{"compound": "NbO2", "space_group": "Cm, no. 8", "method": "PBEsol+DMFT", "electronic heat capacity coefficient γ [mJ/(mol K²)]": 6.603}
{"compound": "Co3B", "space_group": "Pnma, no. 62", "method": "PBEsol+DMFT", "electronic heat capacity coefficient γ [mJ/(mol K²)]": 41.12, "observed": "Sommerfeld coefficient 21.148 mJ/(mol K²)"}
{"compound": "Co2S", "space_group": "Cmcm", "system": "+1.5% shear strain between [001] and [100]", "method": "PBEsol+DMFT", "electronic heat capacity coefficient γ [mJ/(mol K²)]": 8.457}
{"compound": "WRuCoAl", "space_group": "Pmmm, no. 47", "method": "PBEsol+DMFT", "electronic heat capacity coefficient γ [mJ/(mol K²)]": 27.944}
{"compound": "Ta2V3C2N3", "space_group": "P3m1, no. 156", "method": "PBEsol+DMFT", "electronic heat capacity coefficient γ [mJ/(mol K²)]": 16.09}
{"compound": "BaLaNi2Sb2", "space_group": "P-3m1", "method": "PBEsol+DMFT", "electronic heat capacity coefficient γ [mJ/(mol K²)]": 8.712}
{"compound": "Co2Pt5Ni3", "space_group": "C2/m, no. 12", "system": "+1.6% isotropic strain within the (001) plane", "method": "PBEsol+DMFT", "electronic heat capacity coefficient γ [mJ/(mol K²)]": 121.2}
{"compound": "Sc2TaCo2", "space_group": "Cmmm, no. 65", "method": "PBEsol+DMFT", "electronic heat capacity coefficient γ [mJ/(mol K²)]": 17.295}
{"compound": "WTiO4", "space_group": "I4_1md, no. 109", "method": "PBEsol+DMFT", "electronic heat capacity coefficient γ [mJ/(mol K²)]": 8.322}
{"compound": "ScNi4As2", "space_group": "P4_2/mnm, no. 136", "method": "PBEsol+DMFT", "electronic heat capacity coefficient γ [mJ/(mol K²)]": 12.341}
{"compound": "VGe2", "space_group": "I4/mmm, no. 139", "method": "PBEsol+DMFT", "electronic heat capacity coefficient γ [mJ/(mol K²)]": 3.654}
{"compound": "D022 VAl3", "system": "[100]–[001] shear strain: +3.6%", "method": "PBEsol+DMFT", "electronic heat capacity coefficient γ [mJ/(mol K²)]": 3.100}
{"compound": "Ti3Ir2Ga3", "space_group": "P-62m, no. 189", "method": "PBEsol+DMFT", "electronic heat capacity coefficient γ [mJ/(mol K²)]": 7.112}
{"compound": "(100) Ir3Co surface", "space_group": "Imm2, no. 44", "system": "5.4 Å thick layer", "method": "PBEsol+DMFT", "electronic heat capacity coefficient γ [mJ/(mol K²)]": 36.240}
{"compound": "HfNi7As2", "space_group": "I4/mmm, no. 139", "method": "PBEsol+DMFT", "electronic heat capacity coefficient γ [mJ/(mol K²)]": 21.19}
{"compound": "TaNb2MoP4", "space_group": "P3m1, no. 156", "method": "PBEsol+DMFT", "electronic heat capacity coefficient γ [mJ/(mol K²)]": 6.856}
{"compound": "ScZrV2P2", "space_group": "I4mm, no. 107", "method": "PBEsol+DMFT", "electronic heat capacity coefficient γ [mJ/(mol K²)]": 6.942}
{"compound": "HfZr2Ti3Al6", "space_group": "C2/m, no. 12", "method": "PBEsol+DMFT", "electronic heat capacity coefficient γ [mJ/(mol K²)]": 27.43}
{"compound": "Mn2AlCoC4", "space_group": "C2, no. 5", "method": "PBEsol+DMFT", "electronic heat capacity coefficient γ [mJ/(mol K²)]": 18.152}
{"compound": "Pt2NiAl3", "space_group": "P-4m2", "method": "PBEsol+DMFT", "electronic heat capacity coefficient γ [mJ/(mol K²)]": 9.558}
{"compound": "Fe2ZnAl", "space_group": "I-4m2, no. 119", "method": "PBEsol+DMFT", "electronic heat capacity coefficient γ [mJ/(mol K²)]": 100.08}
{"compound": "La3Ni2N3P2", "space_group": "I4/mmm, no. 139", "method": "PBEsol+DMFT", "electronic heat capacity coefficient γ [mJ/(mol K²)]": 5.32}
{"compound": "Ti2Au3Ag", "space_group": "P4mm, no. 99", "method": "PBEsol+DMFT", "electronic heat capacity coefficient γ [mJ/(mol K²)]": 14.718}
{"compound": "Al2Co3", "space_group": "R-3m, no. 166", "method": "PBEsol+DMFT", "electronic heat capacity coefficient γ [mJ/(mol K²)]": 55.80}